Simulation summary

Na₃MgP in P4/nmm; r2SCAN meta-GGA; formation energy from the elements: -0.42 eV/atom